Calculated properties

PBEsol predicts that MoTa2Nb (F-43m) has a volume of the unit cell (16 atoms) of 270.7 Å³.

PBEsol gives Zr3Ti3CoSeS (P-6) a cell volume (Z = 1) of 146.1 Å³ and a volume per atom of 16.23 Å³.